Computed values

Formula & Method & Remark & Result \\
\hline
C$_{45}$H$_{29}$Si$_{26}$ glass (density 1.862 g/cm³) & r2SCAN meta-GGA & a learned potential made the glass & static relative permittivity ε$_r$ 6.857 \\
S$_{50}$Sb$_{27}$Se$_{18}$Ge$_5$ glass & r2SCAN meta-GGA & a learned potential made the glass & static relative permittivity ε$_r$ 18.4 \\
amorphous Ge31As26S23Se20 & r2SCAN meta-GGA & a learned potential made the glass & static relative permittivity ε$_r$ 12.215 \\
C$_{44}$Si$_{56}$ glass (density 2.342 g/cm³) & r2SCAN meta-GGA & a learned potential made the glass & static relative permittivity ε$_r$ 14.120 \\
Al$_{0.6}$Hf$_{0.4}$O$_{1.17}$N$_{0.35}$ glass & r2SCAN meta-GGA & a learned potential made the glass & static relative permittivity ε$_r$ 13.3 \\
amorphous Sb36Se33Te31 & r2SCAN+rVV10 & a learned potential made the glass & total static dielectric constant 35.8 \\
HfO$_2$–SiO$_2$–MgO glass (57 mol% HfO$_2$, 24 mol% SiO$_2$, 19 mol% MgO) & r2SCAN meta-GGA & a learned potential made the glass & static relative permittivity ε$_r$ 13.305 \\
HfO$_2$–SiO$_2$–Al$_2$O$_3$ glass (54 mol% HfO$_2$, 40.2 mol% SiO$_2$, 5.8 mol% Al$_2$O$_3$) & r2SCAN meta-GGA & a learned potential made the glass & static relative permittivity ε$_r$ 10.8 \\